* Sc16Sr7TeSe32 in #2: HSEsol conventional cell volume (56 atoms) 1490 Å³
* norsethite BaMgC2O6 in #167: DFT (r2SCAN) unit-cell volume (hexagonal axes) 732.0 Å³, number of formula units Z 6
* InGaSc3N5 in #44: vdW-DF2 volume of the conventional unit cell 243.5 Å³, number of formula units Z 2
* beta′-RuTa: DFT (r2SCAN) cell volume 31.56 Å³, number of formula units Z 1